Calculated properties

Fe2Pt3Co7 in C2/m, monoclinic was studied in r2SCAN+rVV10, where its volume of the unit cell equals 293.4 Å³ and its number of formula units Z equals 2.

Within MACE-MPA-0 (machine-learned potential), WSi8 in I4/mmm, tetragonal is found to have a unit cell volume of 240.6 Å³ and a number of atoms in the cell of 18.

Zn3N2 (zinc nitride) in P6_3/mmc, hexagonal was studied in HSE06, where its cell volume V (Z = 2) equals 117.4 Å³ and its volume per atom equals 11.74 Å³.

Within r2SCAN+rVV10, GaAl3Sb4 in P-43m, cubic is found to have a volume of the unit cell of 232.2 Å³ and a number of formula units Z of 1.